Calculated properties

[HSE06 hybrid DFT] Ni2VBO6 (Pnma, #62): calculated direct gap E_g^dir = 3.00 eV
[revTPSS] Zr3W2 (I4/mmm, #139), on the lattice of Ta3W2: DOS within ~0.2 eV of E_F = 1.417 states/eV per atom
[r2SCAN meta-GGA] LaTi1.5Cr0.5Al20 (Fd-3m, #227), configurationally random alloy: average volume per atom = 16.9 Å^3/atom
[r2SCAN meta-GGA] MgCr3Pd12 (P4/mmm) (remark: metallic, and in good metals electrons carry most of the heat): bulk/shear modulus ratio = 2.96, v_l = 4.79 km s⁻¹, transverse wave speed c_T = 2.31 km s⁻¹, average sound speed v_avg = 2.60 km s⁻¹, Debye temperature θ_D = 315 K, κ_min = 0.87 W/mK